DFT results

yellow-phase CsSnI3 in Pnma (on the r2SCAN+rVV10 structure) was studied in CAM-B3LYP, where its calculated minimum direct energy gap equals 5.28 eV.

zinc-blende MgSe was studied in HSE06+D3, where its calculated minimum direct energy gap equals 3.82 eV, its calculated electronic band gap Eg with SOC included equals 3.68 eV, its mass per unit volume equals 3.40 g/cm3 and its E_hull (compound itself excluded from the hull) equals 92 meV/atom. Experimentally, it has a band gap of 4.05 eV (zinc blende, 300 K). Experimentally, MgSe (rock salt, Fm-3m) has a density of 4.2 g/cm³.

RbCmW₂O₈ in C2/c, no. 15 was studied in DFT-HSE06, where its calculated minimum direct energy gap equals 5.00 eV and its calculated electronic band gap Eg with SOC included equals 4.30 eV.

Within DFT-HSE06, Ti₂PdPtSn₂ in Pm, no. 6 is found to have a calculated minimum direct energy gap of 0.98 eV, a calculated electronic band gap Eg with SOC included of 0.88 eV and a calculated minimum vertical band gap in the presence of SOC of 0.95 eV.

K₃Re₂NCl₁₀ in I4/mmm, no. 139 was studied in DFT-HSE06, where its calculated minimum direct energy gap equals 2.18 eV.

Cs₂SrYbAs₂ in P4̄m2, no. 115 was studied in DFT-HSE06, where its calculated minimum direct energy gap equals 1.62 eV, its calculated electronic band gap Eg with SOC included equals 1.01 eV and its calculated minimum vertical band gap in the presence of SOC equals 1.05 eV.

Within r2SCAN+rVV10, BaAg₂SiTe₂Se₂ in C2, no. 5 is found to have a calculated minimum direct energy gap of 0.40 eV and a calculated electronic band gap Eg with SOC included of 0.41 eV.

Na₅Co₃F₁₄ in P2₁/c, no. 14 was studied in DFT-HSE06, where its calculated minimum direct energy gap equals 4.04 eV.

Within DFT-HSE06, FrNa₂NbO₄ in I4̄2m, no. 121 is found to have a calculated minimum direct energy gap of 5.01 eV, a calculated electronic band gap Eg with SOC included of 4.77 eV and a calculated minimum vertical band gap in the presence of SOC of 4.77 eV.

defect chalcopyrite ZnGa₂Se₄ in I4̄, no. 82 was studied in r2SCANh, where its calculated minimum direct energy gap equals 2.63 eV. In the lab, ZnGa2Se4 (I-4) shows a band gap of 2.2 eV (defect chalcopyrite, 298 K, approximate).

Within DFT-HSE06, Li₂(O₂)Br₂ in C2/m, no. 12 is found to have a calculated minimum direct energy gap of 3.40 eV.

half-Heusler ZrPdPb was studied in r2SCANh, where its calculated minimum direct energy gap equals 1.62 eV, its mass per unit volume equals 10.16 g/cm3 and its E_hull (compound itself excluded from the hull) equals -137 meV/atom.